With r²SCAN, we obtain for VMn₂Ge (P4/mmm, no. 123) a magnetic moment of 4.79 μB per formula unit.
With r²SCAN+rVV10, we obtain for CeNb2Sb4 (P4/mmm) (remark: the magnetic order is undecided) a net magnetic moment of 0.3 μB/formula unit.
Calculations on Bi₄SrBa₂Li₄ (Immm, no. 71) with r²SCAN+rVV10 yield a total spin moment of 0.00 μB per formula unit.
With PBEsol, we obtain for Fe₁₇La₂ (R3̄m, no. 166) a M_tot per f.u. of 30.49 μ_B.
Calculations on Ga₇CoLa₂ (P4̄m2, no. 115) with r²SCAN yield a magnetic moment of 0.00 μB/formula unit.
With r²SCAN+U, we obtain for CrCoO₄ (Cmcm, no. 63) a magnetic moment of 0.00 μB/formula unit.
Calculations on Cd₂PdSr (Cmcm, no. 63) with PBEsol yield a net moment of 0.00 μB/formula unit.
With r²SCAN+U, we obtain for Ga3VO6 (Ia-3) a net moment per formula unit of 0.00 μB.